Computed values

formula; functional; remark; barrier height Φ_Bn [eV]; barrier height Φ_Bp [eV]
In(101) contact to ZnCr2O4(111); r2SCAN+rVV10 with HSE06 band edges; this method failed a lab check: a barrier's change between two metals on one substrate; 2.02; 2.24
Zr3Au–AlGaAs2(001) interface; r2SCAN with HSE06 band edges; this method failed its lab check; 0.69; 1.05
I41md TaP(101) on Ia-3d Y3Al5O12(110); r2SCAN+rVV10 with HSE06 band edges; this method failed a lab check: a barrier's change between two metals on one substrate; 2.16; 4.08
MnAl(001) contact to rhombohedral BaTiO3(11-20); r2SCAN+rVV10 with HSE06 band edges; this method failed a lab check: a barrier's change between two metals on one substrate; 0.28; 3.39